DFT results

compound, symmetry, theory, result
KNa2TlCl4, P2/m, r²SCAN+rVV10, centroid of the occupied Cl 3p PDOS (E_VBM = 0) -1.79 eV
Ba2SrSnSe4, P2/m, r²SCAN+rVV10, centroid of the occupied Se 4p PDOS (E_VBM = 0) -1.71 eV
K3PuSb2Se6, C2/m, r²SCAN+rVV10, centroid of the occupied Sb 5s PDOS (E_VBM = 0) -8.19 eV; Sb 5p orbital occupancy per atom 2.3; Se 4p orbital occupancy per atom 4.7; centroid of the occupied Se 4p PDOS (E_VBM = 0) -2.44 eV
In4BrCl3, Pmn21, r²SCAN+rVV10, centroid of the occupied Cl 3p PDOS (E_VBM = 0) -3.06 eV
Cm4Se7S, P1, r2SCAN, centroid of the occupied S 3p PDOS (E_VBM = 0) -3.12 eV
Rb4TlCl5, I4/m, r²SCAN+rVV10, centroid of the occupied Cl 3p PDOS (E_VBM = 0) -1.43 eV
CsZnPuCl6, P312, r²SCAN+U, centroid of the occupied Pu 5f PDOS (E_VBM = 0) -0.57 eV; Cl 3p orbital occupancy per atom 5.5; centroid of the occupied Cl 3p PDOS (E_VBM = 0) -2.72 eV